Computed values

Compound, Symmetry, Theory, Unit-cell volume (Z = 2) [Å³], Volume per atom [Å³]
VCoBr6, C2/m, r2SCAN+U+rVV10, 441.8, 27.61